Computed values

Formula	Symmetry	Functional	Result
C$_{52}$H$_{46}$Se$_4$	#2	HSE06+D3	volume of the unit cell 1164 Å³; number of atoms in the cell 102
CaHg$_2$Pt$_3$O$_6$	#164	r²SCAN+rVV10	volume of the unit cell 175.0 Å³; number of formula units Z 1
rock salt HgTe	#225	PBEsol	volume of the unit cell 211.1 Å³; number of atoms in the cell 8; volume per atom 26.39 Å³
Ni$_8$Bi$_8$SI	#75	PBE	volume of the unit cell 421.2 Å³; number of formula units Z 1
Mg$_3$Pt$_4$Zn	#123	r2SCAN	volume of the unit cell 121.0 Å³; number of formula units Z 1; volume per atom 15.12 Å³
spinel FeNi$_2$S$_4$	-	PBEsol	volume of the unit cell (Z = 8) 790.0 Å³
Rb$_2$LaReN$_4$	#82	HSE06	volume of the unit cell (Z = 2) 349.4 Å³
L12 SnNi$_3$	-	r2SCAN	volume of the unit cell 50.34 Å³; number of atoms in the cell 4
SrN$_3$Cl	#11	PBEsol+D3(BJ)	volume of the unit cell 159.6 Å³; number of atoms in the cell 10
AgLaI	P-3m1	r²SCAN+rVV10	volume of the unit cell 206.1 Å³; number of formula units Z 2; volume per atom 34.35 Å³
AuAlSeS	#3	PBEsol	volume of the unit cell (8 atoms) 159.1 Å³; volume per atom 19.89 Å³
KMoO3	Pm-3m	r²SCANh	volume of the unit cell (5 atoms) 59.40 Å³; volume per atom 11.88 Å³